DFT results

When SrCa$_{5}$Pd$_{6}$ (space group Immm) is calculated with DFT-r2SCAN, the interband contribution to ε$_{2}$ at 0.5 eV is 28, the interband contribution to ε$_{2}$ at 0.75 eV is 40, the interband contribution to ε$_{2}$ at 1 eV is 53, the interband contribution to ε$_{2}$ at 1.25 eV is 35, the interband contribution to ε$_{2}$ at 1.5 eV is 19 and the interband contribution to ε$_{2}$ at 2 eV is 7.8. We ran DFT-r2SCAN on LaMg$_{2}$Pd$_{4}$Al (space group R$\bar{3}$m) and found that its interband contribution to ε$_{2}$ at 0.5 eV is 102, its interband contribution to ε$_{2}$ at 0.75 eV is 75, its interband contribution to ε$_{2}$ at 1 eV is 47, its interband contribution to ε$_{2}$ at 1.25 eV is 25, its interband contribution to ε$_{2}$ at 1.5 eV is 18 and its interband contribution to ε$_{2}$ at 2 eV is 9.8. When LaPt$_{2}$Sn$_{2}$ (space group P2$_{1}$/m) is calculated with DFT-r2SCAN, the interband contribution to ε$_{2}$ at 0.5 eV is 59, the interband contribution to ε$_{2}$ at 0.75 eV is 47, the interband contribution to ε$_{2}$ at 1 eV is 32, the interband contribution to ε$_{2}$ at 1.25 eV is 26, the interband contribution to ε$_{2}$ at 1.5 eV is 19 and the interband contribution to ε$_{2}$ at 2 eV is 15. We ran DFT-r2SCAN on CaAu11Al (space group C2/m) and found that its interband contribution to ε$_{2}$ at 0.5 eV is 106, its interband contribution to ε$_{2}$ at 0.75 eV is 53, its interband contribution to ε$_{2}$ at 1 eV is 39, its interband contribution to ε$_{2}$ at 1.25 eV is 32, its interband contribution to ε$_{2}$ at 1.5 eV is 21 and its interband contribution to ε$_{2}$ at 2 eV is 12. We ran DFT-r2SCAN on Zr$_{3}$N$_{2}$S (space group P6$_{3}$/mmc) and found that its interband contribution to ε$_{2}$ at 3 eV is 4.7 and its interband contribution to ε$_{2}$ at 5 eV is 4.3. We ran DFT-r2SCAN on LaNiSb (space group I4$_{1}$md) and found that its interband contribution to ε$_{2}$ at 0.5 eV is 11, its interband contribution to ε$_{2}$ at 0.75 eV is 20, its interband contribution to ε$_{2}$ at 1 eV is 32, its interband contribution to ε$_{2}$ at 1.25 eV is 21, its interband contribution to ε$_{2}$ at 1.5 eV is 21 and its interband contribution to ε$_{2}$ at 2 eV is 13. We ran DFT-r2SCAN on Y2VB6 (space group P6/mmm) and found that its interband contribution to ε$_{2}$ at 0.5 eV is 11, its interband contribution to ε$_{2}$ at 0.75 eV is 14, its interband contribution to ε$_{2}$ at 1 eV is 14, its interband contribution to ε$_{2}$ at 1.25 eV is 18, its interband contribution to ε$_{2}$ at 1.5 eV is 22 and its interband contribution to ε$_{2}$ at 2 eV is 18. When ScRu (space group Imma) is calculated with DFT-r2SCAN, the interband contribution to ε$_{2}$ at 3 eV is 21 and the interband contribution to ε$_{2}$ at 5 eV is 12. We ran DFT-r2SCAN on Mg2PdPt (space group Cmmm) and found that its interband contribution to ε$_{2}$ at 0.5 eV is 28, its interband contribution to ε$_{2}$ at 0.75 eV is 31, its interband contribution to ε$_{2}$ at 1 eV is 30, its interband contribution to ε$_{2}$ at 1.25 eV is 23, its interband contribution to ε$_{2}$ at 1.5 eV is 16 and its interband contribution to ε$_{2}$ at 2 eV is 13. When CsYbAlSe$_{3}$ (space group Cmcm) is calculated with r2SCAN+rVV10, the interband contribution to ε$_{2}$ at 3 eV is 0.69 and the interband contribution to ε$_{2}$ at 5 eV is 5.9. We ran DFT-r2SCAN on UFe8Al4 intermetallic (space group I4/mmm) and found that its interband contribution to ε$_{2}$ at 0.5 eV is 89, its interband contribution to ε$_{2}$ at 0.75 eV is 70, its interband contribution to ε$_{2}$ at 1 eV is 52, its interband contribution to ε$_{2}$ at 1.25 eV is 39, its interband contribution to ε$_{2}$ at 1.5 eV is 36 and its interband contribution to ε$_{2}$ at 2 eV is 21. When Zr$_{2}$Ag$_{2}$GeSiAs$_{2}$ (space group P$\bar{4}$m2) is calculated with DFT-r2SCAN, the interband contribution to ε$_{2}$ at 0.5 eV is 27, the interband contribution to ε$_{2}$ at 0.75 eV is 22, the interband contribution to ε$_{2}$ at 1 eV is 23, the interband contribution to ε$_{2}$ at 1.25 eV is 22, the interband contribution to ε$_{2}$ at 1.5 eV is 23 and the interband contribution to ε$_{2}$ at 2 eV is 20. We ran DFT-r2SCAN on LaNb$_{2}$O$_{6}$ (space group C2/m) and found that its interband contribution to ε$_{2}$ at 0.5 eV is 0.00, its interband contribution to ε$_{2}$ at 0.75 eV is 0.83, its interband contribution to ε$_{2}$ at 1 eV is 3.1, its interband contribution to ε$_{2}$ at 1.25 eV is 3.8, its interband contribution to ε$_{2}$ at 1.5 eV is 0.94 and its interband contribution to ε$_{2}$ at 2 eV is 2.6. When Ba$_{2}$PtP$_{2}$ (space group C2/m) is calculated with r2SCAN+rVV10, the interband contribution to ε$_{2}$ at 3 eV is 7.8 and the interband contribution to ε$_{2}$ at 5 eV is 6.2. When Cs2YHg3F12 (space group R-3m) is calculated with DFT-r2SCAN, the interband contribution to ε$_{2}$ at 3 eV is 0.31 and the interband contribution to ε$_{2}$ at 5 eV is 0.36. When In$_{3}$Sb (space group Pmmm) is calculated with r2SCAN+rVV10, the interband contribution to ε$_{2}$ at 0.5 eV is 69, the interband contribution to ε$_{2}$ at 0.75 eV is 99, the interband contribution to ε$_{2}$ at 1 eV is 109, the interband contribution to ε$_{2}$ at 1.25 eV is 79, the interband contribution to ε$_{2}$ at 1.5 eV is 49 and the interband contribution to ε$_{2}$ at 2 eV is 26. When Rb$_{5}$Au$_{2}$Te (space group I4/mcm) is calculated with DFT-r2SCAN, the interband contribution to ε$_{2}$ at 3 eV is 5.5 and the interband contribution to ε$_{2}$ at 5 eV is 2.7. We ran DFT-r2SCAN on Ca$_{3}$AgGa$_{3}$Sn$_{2}$ (space group P$\bar{6}$2m) and found that its interband contribution to ε$_{2}$ at 0.5 eV is 8.0, its interband contribution to ε$_{2}$ at 0.75 eV is 19, its interband contribution to ε$_{2}$ at 1 eV is 48, its interband contribution to ε$_{2}$ at 1.25 eV is 45, its interband contribution to ε$_{2}$ at 1.5 eV is 29 and its interband contribution to ε$_{2}$ at 2 eV is 30. When Hf4SnC2S (space group P-6m2) is calculated with DFT-r2SCAN, the interband contribution to ε$_{2}$ at 0.5 eV is 37, the interband contribution to ε$_{2}$ at 0.75 eV is 28, the interband contribution to ε$_{2}$ at 1 eV is 30, the interband contribution to ε$_{2}$ at 1.25 eV is 28, the interband contribution to ε$_{2}$ at 1.5 eV is 24 and the interband contribution to ε$_{2}$ at 2 eV is 15. When BaRhAuBi2 (space group P21/m) is calculated with r2SCAN+rVV10, the interband contribution to ε$_{2}$ at 3 eV is 8.3 and the interband contribution to ε$_{2}$ at 5 eV is 7.5. We ran DFT-r2SCAN on Ca$_{6}$IrAg$_{5}$ (space group Cmmm) and found that its interband contribution to ε$_{2}$ at 3 eV is 4.7 and its interband contribution to ε$_{2}$ at 5 eV is 4.4. We ran DFT-r2SCAN on Ho$_{3}$Ru$_{2}$Ge$_{3}$ (space group Cmcm) and found that its interband contribution to ε$_{2}$ at 3 eV is 13 and its interband contribution to ε$_{2}$ at 5 eV is 8.3. When RhGaSn$_{3}$ (space group C2/m) is calculated with DFT-r2SCAN, the interband contribution to ε$_{2}$ at 3 eV is 19 and the interband contribution to ε$_{2}$ at 5 eV is 7.2. We ran DFT-r2SCAN on ScFeZn$_{4}$ (space group F$\bar{4}$3m) and found that its interband contribution to ε$_{2}$ at 0.5 eV is 67, its interband contribution to ε$_{2}$ at 0.75 eV is 34, its interband contribution to ε$_{2}$ at 1 eV is 50, its interband contribution to ε$_{2}$ at 1.25 eV is 36, its interband contribution to ε$_{2}$ at 1.5 eV is 34 and its interband contribution to ε$_{2}$ at 2 eV is 21. When Y$_{2}$NiPdC (space group P4/mmm) is calculated with DFT-r2SCAN, the interband contribution to ε$_{2}$ at 0.5 eV is 35, the interband contribution to ε$_{2}$ at 0.75 eV is 19, the interband contribution to ε$_{2}$ at 1 eV is 18, the interband contribution to ε$_{2}$ at 1.25 eV is 18, the interband contribution to ε$_{2}$ at 1.5 eV is 18 and the interband contribution to ε$_{2}$ at 2 eV is 16. We ran DFT-r2SCAN on Mg$_{3}$ZrAg$_{4}$ (space group P4/mmm) and found that its interband contribution to ε$_{2}$ at 0.5 eV is 101, its interband contribution to ε$_{2}$ at 0.75 eV is 47, its interband contribution to ε$_{2}$ at 1 eV is 24, its interband contribution to ε$_{2}$ at 1.25 eV is 13, its interband contribution to ε$_{2}$ at 1.5 eV is 8.6 and its interband contribution to ε$_{2}$ at 2 eV is 11. When Sc$_{4}$Cu$_{2}$ZnGa (space group R$\bar{3}$m) is calculated with DFT-r2SCAN, the interband contribution to ε$_{2}$ at 0.5 eV is 26, the interband contribution to ε$_{2}$ at 0.75 eV is 8.9, the interband contribution to ε$_{2}$ at 1 eV is 6.3, the interband contribution to ε$_{2}$ at 1.25 eV is 10, the interband contribution to ε$_{2}$ at 1.5 eV is 13 and the interband contribution to ε$_{2}$ at 2 eV is 13. When Y$_{5}$RuIr$_{2}$ (space group Pbam) is calculated with DFT-r2SCAN, the interband contribution to ε$_{2}$ at 0.5 eV is 47, the interband contribution to ε$_{2}$ at 0.75 eV is 43, the interband contribution to ε$_{2}$ at 1 eV is 35, the interband contribution to ε$_{2}$ at 1.25 eV is 29, the interband contribution to ε$_{2}$ at 1.5 eV is 23 and the interband contribution to ε$_{2}$ at 2 eV is 21. We ran DFT-r2SCAN on CaNiCu (space group Cm) and found that its interband contribution to ε$_{2}$ at 0.5 eV is 56, its interband contribution to ε$_{2}$ at 0.75 eV is 35, its interband contribution to ε$_{2}$ at 1 eV is 31, its interband contribution to ε$_{2}$ at 1.25 eV is 23, its interband contribution to ε$_{2}$ at 1.5 eV is 19 and its interband contribution to ε$_{2}$ at 2 eV is 14. When LaY$_{3}$Te$_{4}$ (space group Cmmm) is calculated with r2SCAN+rVV10, the interband contribution to ε$_{2}$ at 3 eV is 1.5 and the interband contribution to ε$_{2}$ at 5 eV is 9.4. We ran DFT-r2SCAN on SrRhAgAs (space group P4/nmm) and found that its interband contribution to ε$_{2}$ at 0.5 eV is 46, its interband contribution to ε$_{2}$ at 0.75 eV is 40, its interband contribution to ε$_{2}$ at 1 eV is 33, its interband contribution to ε$_{2}$ at 1.25 eV is 23, its interband contribution to ε$_{2}$ at 1.5 eV is 15 and its interband contribution to ε$_{2}$ at 2 eV is 9.3. When Pr$_{2}$Bi (space group I4/mmm) is calculated with r2SCAN+rVV10, the interband contribution to ε$_{2}$ at 0.5 eV is 35, the interband contribution to ε$_{2}$ at 0.75 eV is 24, the interband contribution to ε$_{2}$ at 1 eV is 23, the interband contribution to ε$_{2}$ at 1.25 eV is 17, the interband contribution to ε$_{2}$ at 1.5 eV is 15 and the interband contribution to ε$_{2}$ at 2 eV is 13.